First-principles data

Compound; Space group; Theory; Result
Ag7NbS6; P1, #1; DFT-r2SCAN; "energy above hull 36 meV/atom; cohesive energy 3.50 eV/atom; density 5.81 g/cm³"
C3H10Cl2N2Pd; Pbcm, #57; r2SCAN+rVV10; "energy above hull 131 meV/atom; cohesive energy 3.88 eV/atom; density 2.32 g/cm³"
RbLiHgS2; I-4m2, #119; r2SCAN+rVV10; "energy above hull 0.0 meV/atom; cohesive energy 2.90 eV/atom; density 4.99 g/cm³; formation energy with spin-orbit coupling -1.036 eV/atom"
C13H16N2O4; P-1, #2; r2SCAN+rVV10; "energy above hull 232 meV/atom; cohesive energy 4.77 eV/atom; density 1.41 g/cm³"
W3O8; P2/c, #13; r2SCAN+U; "energy above hull 88 meV/atom; density 8.41 g/cm³"
Sc(NH3)2Br3; P-1; r2SCAN+rVV10; "energy above hull 0.0 meV/atom; cohesive energy 3.68 eV/atom; density 2.94 g/cm³"
Pb3SbBr3; P21/m, #11; r2SCAN+rVV10; "energy above hull 29 meV/atom; cohesive energy 3.04 eV/atom; density 6.68 g/cm³; formation energy with spin-orbit coupling -0.593 eV/atom"
RbNaCN2; P2/c, #13; DFT-r2SCAN; "energy above hull 49 meV/atom; cohesive energy 4.33 eV/atom; density 2.85 g/cm³"